Formula  Symmetry  Method  Result
tetragonal HfTiAs  P4/nmm, No. 129  r²SCAN  occupation n_5d per Hf atom 3.2; Hf 5d-band center vs. EF (occupied states) -2.70 eV; occupation n_3d per Ti atom 3.1; Ti 3d-band center vs. EF (occupied states) -1.59 eV; occupation n_4s per As atom 1.4; As 4s-band center vs. EF (occupied states) -12.44 eV
orthorhombic Ag3Zn5  Cmmm, No. 65  r²SCAN  occupation n_4d per Ag atom 9.9; Ag 4d-band center vs. EF (occupied states) -5.54 eV; occupation n_3d per Zn atom 10; Zn 3d-band center vs. EF (occupied states) -7.96 eV
monoclinic CaZnTeO5  C2/c, No. 15  r²SCAN  occupation n_2p per O atom 5.2; occupied O 2p band center relative to the valence band maximum -2.40 eV
monoclinic Nb2P4O15  P21, No. 4  r²SCAN  occupation n_4d per Nb atom 2.6; occupied Nb 4d band center relative to the valence band maximum -3.06 eV; occupation n_3p per P atom 1.1; occupied P 3p band center relative to the valence band maximum -5.59 eV; occupation n_2p per O atom 4.9; occupied O 2p band center relative to the valence band maximum -2.63 eV